Br substituting for Se in RuPSe (space group P21/c, monoclinic) (in the growth that favours it most) was studied in r2SCAN with HSE06 band edges, where its formation energy at the VBM for charge state +1 equals 1.40 eV, its formation energy at the VBM for charge state 0 equals 1.89 eV and its formation energy at the VBM for charge state -1 equals 2.59 eV.